DFT results

HfRh in Pm-3m, (111) surface, ending in half a plane of Hf over Rh; r²SCAN; work function: 3.44 eV
Zn3Al13 in Amm2; r²SCAN; average atomic basin volume of zinc from Bader analysis: 17.1 Å³; average atomic basin volume of aluminum from Bader analysis: 15.4 Å³
YPtGe in P-6m2; r²SCAN; volume-normalized absorption cross section of a small nanosphere in water (400–700 nm): 21 μm²/μm³; volume-normalized absorption cross section of a small nanosphere in water (700–1350 nm): 7.2 μm²/μm³
V6NiPd in Pm-3; r²SCAN; reflectance at a wavelength of 450 nm: 58 %; reflectance at a wavelength of 550 nm: 69 %; reflectance at a wavelength of 633 nm: 71 %; reflectance at a wavelength of 650 nm: 71 %
CuZnW2O8 in P1; r²SCAN+U with independent particles and r²SCAN+U's gap, where absorption reaches 1 per μm (remark: by direct transitions alone, 0.12 eV above the indirect gap); optical absorption edge taken at α = 1 μm⁻¹: 1.32 eV
BaLaCuSe3 in Pnma; r²SCAN; κ_L along the highest-κ direction at 300 K (r2SCAN, BTE): 1.78 W/mK
MnIrCl6 in C2, two-dimensional crystal, 2 layers; rev-vdW-DF2; cleavage energy E_cl: 0.23 J/m2
CrGaB2O6 in R-3, +2.25% uniaxial strain along [0001], other dimensions held; PBEsol; net magnetization: 0.30 Bohr magnetons per atom
KTcCl3 in C2/c; r²SCAN+rVV10; m*_DOS (electrons): 18 m_0; N_C (300 K): 1.9e+21 cm⁻³; gap to the next-higher conduction band: 0.00 eV; m_h*: 9.6 m_0; m_h* (DOS): 11 m_0; effective density of states in the valence band at 300 K: 9.4e+20 cm⁻³
HfMn2Pt5 in I4/mmm; r²SCAN; d_NN(Mn–Pt): 2.69 angstrom; d_NN(Hf–Pt): 2.82 angstrom
SrCa2SnSe4 in P2/m; r²SCAN and r²SCAN+rVV10; highest infrared-active longitudinal optical mode frequency: 251 cm^-1
SnGe6Se8 in R-3; r²SCAN+SOC; valence-band spin splitting: 0.00 meV; linear spin-splitting coefficient for holes: 0.00 eV Å; spin-orbit-induced spin splitting in the conduction band: 0.00 meV; spin-splitting coefficient α for conduction electrons: 0.00 eV Å
Ga2Al2Sb2O9 in Pbam; r²SCAN; formation enthalpy: -2.28 eV per atom
C19H18O in C2; r²SCAN+rVV10; energy separation between the two highest valence bands: 0.09 eV
VSnO4 in Cmmm, 1 + 1 superlattice; HSE06; maximum atom-resolved spin moment: 0.881 Bohr magnetons
La3SnTe2 in P-3m1; r²SCAN; cell volume per atom: 35.2 Å³ per atom
1T-SnSe2 in P-3m1, +0.75% biaxial strain in the (10-10) plane; rev-vdW-DF2 (remark: doubtful: the gap is so narrow that the bands may be inverted); conduction-band effective mass: 0.27 m_0; vs measured: SnSe2 (P-3m1): electron mass 0.4 m_e (single crystal, effective mass, n-type, uncertainty 0.2)
KLiCu2Br4 in I222; PET-OMAD-S (machine-learned potential); lowest zone-centre optic mode frequency (negative when imaginary): 22.26 cm^-1
ZnRu2O5 in Pmn2_1; r²SCAN; cell volume per atom: 10.8 Å³ per atom
MgGeN2 in I-42d, vacancy on the N sublattice; HSE06; (3+/2+) triple donor level above the valence band: 0.38 eV; (3+/2+) triple donor level below the conduction band: 3.58 eV; (2+/+) double donor level above the valence band: 0.43 eV; (2+/+) double donor level below the conduction band: 3.53 eV; (+/0) donor level above the valence band: 2.76 eV; (+/0) donor level below the conduction band: 1.20 eV
ScHfRhCo in F-43m, (1 1 0) surface, 4.5 Å film; MACE-MPA-0 (machine-learned potential); surface energy: 1.48 J/m2
ZnMn3O10 in P-1; r²SCAN+U+rVV10; band gap pressure coefficient: -170 meV/GPa; calculated band-gap deformation potential dE_g/d ln V: 4.05 eV; calculated slope of the minimum direct gap vs. ln(V/V_0): 3.79 eV; logarithmic derivative of the magnetic moment with respect to volume: 0.11; bulk modulus: 23.7 GPa
Ca3CuN2O in P4/mmm; HSE12s (remark: without LO-TO splitting); highest-frequency Γ mode without LO–TO splitting: 684 cm^-1
NbAsP in P4/nmm; PBEsol; cell volume per atom: 15.8 Å³ per atom
Ni3Si in Pm-3m, interstitial H; r²SCAN; binding energy E_b of one inserted H atom: 0.06 eV; ΔV on adding one H atom: 2.6 Å³; Δμ_tot of the cell upon incorporation of a single H atom: 0.00 Bohr magnetons
Pbcn Mo2C(010) on P63/mmc MnAs(10-11); r²SCAN+rVV10; work of separation W_sep: 3.40 J/m2; shortest nearest-neighbor distance across the interface: 1.92 angstrom; contact potential: 0.76 eV
TlCaTeI in R3m; r²SCAN shifted to the HSE06 gap+SOC; ordinary index n_o at 589 nm (E ⊥ c): 2.73; refractive index n_c at 589 nm: 2.77
amorphous Ge25Se60Te15; r²SCAN+rVV10 (remark: a learned potential made the glass; its conductivities tend to be high); Cahill-Pohl minimum thermal conductivity at 300 K: 0.24 W/mK; Cahill–Pohl κ_min in the high-temperature limit: 0.24 W/mK; v_L: 2.08 km/s; transverse sound speed c_T: 1.14 km/s
HoCu4Ag in F-43m; r²SCAN; Ho 5d electron count per atom (filled states): 2.6; occupied Ho 5d band centre relative to E_F: -2.73 eV; Cu 3d electron count per atom (filled states): 9.7; occupied Cu 3d band centre relative to E_F: -3.13 eV; Ag 4d electron count per atom (filled states): 9.8; occupied Ag 4d band centre relative to E_F: -5.14 eV
BiIrI6 in C2; r²SCAN+rVV10; calculated minimum direct energy gap: 1.71 eV; calculated band gap with SOC: 1.15 eV
MgNbMoO6 in P4_2nm; r²SCAN+U; principal component of the electric field gradient at the magnesium site: -1.32 ×10²¹ V/m²; η_Q(Mg): 0.48; absolute value of eQV_zz/h at the magnesium nucleus: 6.37 MHz; highest-frequency Mg NQR line: 1.84 MHz; principal component of the electric field gradient at the niobium site: 9.37 ×10²¹ V/m²; η_Q(Nb): 0.95
CoAl4 in R-3m; HISS (remark: doubtful: the run may have ended in a false, metastable or unconverged electronic or spin state); lowest zone-centre optic mode frequency (negative when imaginary): 81.41 cm^-1